First-principles data

B1 O4 V1 (I-4), n-type conduction by HSE06 with spin–orbit coupling => Seebeck coefficient α for a doping density of 1e+18/cm³ at 600 K -838 uV/K, Seebeck coefficient α for a doping density of 1e+19/cm³ at 600 K -640 uV/K, Seebeck coefficient α for a doping density of 1e+20/cm³ at 600 K -442 uV/K, Seebeck coefficient α for a doping density of 1e+21/cm³ at 600 K -247 uV/K
protactinium pentachloride (C2/c), free holes by HSE06 with spin–orbit coupling => Seebeck coefficient α for a doping density of 1e+18/cm³ at 600 K 711 uV/K, Seebeck coefficient α for a doping density of 1e+19/cm³ at 600 K 513 uV/K, Seebeck coefficient α for a doping density of 1e+20/cm³ at 600 K 317 uV/K, Seebeck coefficient α for a doping density of 1e+21/cm³ at 600 K 139 uV/K
calcium gallate (Pna21), free holes by r²SCAN with spin–orbit coupling (remark: The holes are so heavy that they may hop rather than move in bands, which the calculation assumes) => Seebeck coefficient α for a doping density of 1e+18/cm³ at 600 K 818 uV/K, Seebeck coefficient α for a doping density of 1e+19/cm³ at 600 K 619 uV/K, Seebeck coefficient α for a doping density of 1e+20/cm³ at 600 K 421 uV/K, Seebeck coefficient α for a doping density of 1e+21/cm³ at 600 K 222 uV/K
Bi2 Se1 Te2 (P21/m), n-type conduction by HSE06 with spin–orbit coupling => Seebeck coefficient α for a doping density of 1e+18/cm³ at 600 K -146 uV/K, Seebeck coefficient α for a doping density of 1e+19/cm³ at 600 K -184 uV/K, Seebeck coefficient α for a doping density of 1e+20/cm³ at 600 K -182 uV/K, Seebeck coefficient α for a doping density of 1e+21/cm³ at 600 K -51 uV/K